Computed values

* Al5O6(BO3) (Cmc21), (010) surface: G0W0 from r²SCAN, with the vacuum from r²SCAN (remark: a learned potential puts a cut that couldn't be used 0.18 J/m² lower) G0W0 electron affinity of the most stable surface 2.52 eV, G0W0 ionization potential of the most stable surface 10.86 eV